DFT results

Compound  Space group  Functional  Result
Pt2IrSe6  C2/m  r2SCAN+rVV10  nearest neighbours (Ir–Se) 2.48 Å; nearest neighbours (Pt–Se) 2.50 Å
Cu2TaGe  P4/mmm  r2SCAN  nearest neighbours (Cu–Cu) 2.65 Å; nearest neighbours (Ta–Ge) 2.65 Å